* Pd2Cd5Au (Cmmm): WC (remark: doubtful: it includes the strain energy of another functional's geometry) E_mix (ref. PdAu3 and PdCd3, both I4/mmm) -43.76 meV/atom